Simulation summary

| Compound | Space group | Case | Theory | Remark | Result | measured |
|---|---|---|---|---|---|---|
| Ca2RhGa3 | P63/mmc | - | DFT (r2SCAN) | - | imaginary part of the interband dielectric function at 3 eV 10; imaginary part of the interband dielectric function at 5 eV 5.8 | - |
| SnTe3O8 | Ia-3 | missing O atom (v(O)), multiplicity 16, Wyckoff letter c, fractional position 0.17, 0.17, 0.17 | r²SCAN with HSE06 band edges | further charges may be stable | zero-phonon transition energy for hole capture by the q = 0 defect 2.38 eV; lattice relaxation energy for hole capture by the 0 charge state 1.14 eV; ⟨ħω⟩ (h⁺ capture, initial q = 0) 43 meV; HR factor S, lower limit (h⁺ capture, charge state 0) 26.6; ΔEb (classical, nonradiative hole capture, q = 0) 0.34 eV; luminescence band maximum for radiative capture of a hole by the defect with charge 0 1.24 eV | - |
| MgCd4Te5 | R3m | Cd vacancy, site 3a at 0 0 0.2 | hybrid DFT (HSE06) | further charges may be stable | charge-state transition level (2+/0) referenced to the VBM 0.29 eV; charge-state transition level (2+/0) under the CBM 1.49 eV; charge-state transition level (0/2-) referenced to the VBM 0.67 eV; charge-state transition level (0/2-) under the CBM 1.12 eV | - |
| NpGa4 | Imma | - | DFT (r2SCAN) | - | DOS at EF with SOC 0.29 per eV per atom | - |
| YFeSi2 | P21/m | (10-1) surface, ending in Si over Si and Fe | DFT (r2SCAN) | - | sphere-integrated magnetic moment of the topmost iron atoms 0.83 μB | - |
| YNi2SbO6 | R3 | - | r²SCAN+U | - | electron effective mass m* 0.44 mₑ | - |
| Ba9Zn4N | I4/m | - | DFT (r2SCAN) | - | C11 28.4 GPa; C12 9.7 GPa; C13 11.2 GPa; C33 31.9 GPa; C44 11.4 GPa; C66 2.4 GPa | - |
| MgNiO3 | R-3 | - | hybrid DFT (HSE06) | - | theoretical band gap 3.1 eV | - |
| metascolecite (CaAl2Si3O10·2H2O) | - | - | DFT (r2SCAN) | - | shortest H–O distance 0.97 Å; shortest Si–O distance 1.61 Å; shortest Al–O distance 1.74 Å; shortest Ca–O distance 2.29 Å | - |
| CaBi2Te4 | R-3m | holes | HSE06 + SOC | - | Seebeck coefficient at 600 K and a carrier concentration of 1e+18 cm⁻³ -47 μV K⁻¹; Seebeck coefficient at 600 K and a carrier concentration of 1e+19 cm⁻³ 214 μV K⁻¹; Seebeck coefficient at 600 K and a carrier concentration of 1e+20 cm⁻³ 125 μV K⁻¹ | - |
| chalcopyrite copper aluminum disulfide | I-42d | Te atom occupying an Al lattice site (Te(Al)), 1 out of 8 | RS-DDH | doubtful: a missing or small moment may come from starting with too little spin, or none | theoretical largest Eg near the Fermi energy 0.683 eV; theoretical energy gap between occupied and unoccupied states 0.000 eV; net μ_spin per cell 0.000 μB; highest spin moment of any atom 0.000 μB | undoped CuAlS2 (chalcopyrite, I-42d): band gap 3.6 eV |
| ScGa2N3 | Cmc21 | Ge atom occupying a Ga lattice site (Ge(Ga)) (site 2 of 2), 1 out of 8 | DFT (r2SCAN) | - | cell length a 3.283 Å; lattice constant b 17.64 Å; unit cell dimension c 5.061 Å; ⟨d⟩ from the doped site to its 4 NNs 1.888 Å; volumetric strain based on volume per atom -0.466 % | - |
| SmCoSi3 | I4mm | - | DFT (r2SCAN) | - | bare conduction-electron plasma energy Ep 4.05 eV; unscreened plasma energy (minimum over polarisation directions) 3.40 eV; first (lowest) plasmon energy 17.41 eV; fraction of incident sunlight absorbed by an opaque specimen 43 %; visible transmittance T_vis at a film thickness of 10 nm 18 %; width of the hyperbolic frequency range 0.00 eV | - |
| Ca3Ni7Cu2 | R-3m | - | DFT (r2SCAN) | metallic, and in good metals electrons carry most of the heat | B/G 2.24; vl 5.31 km s⁻¹; shear wave velocity 2.81 km s⁻¹; Debye velocity 3.14 km s⁻¹; TD 385 K; minimal lattice thermal conductivity (k_min) 1.0 W/(m·K) | - |
| BaCa2IrO5 | Immm | - | DFT (r2SCAN) | - | volume-normalised absorption cross-section of a small spherical particle in water over 400–700 nm 3.2 μm²/μm³; volume-normalised absorption cross-section of a small spherical particle in water over 700–1350 nm 17 μm²/μm³ | - |
| Tc3Se4I | P21/c | self-trapped hole (STH) | r²SCAN+rVV10 | no self-trapped carrier was found | energy gain of the trapped state over the delocalized state 0.00 eV | - |